When Ag3P2S8 (P-3m1) is calculated with HSE06, the max. abs. magnetic moment per Ag atom (within atomic spheres) is 0.27 μ_B and the max. abs. magnetic moment per S atom (within atomic spheres) is 0.20 μ_B.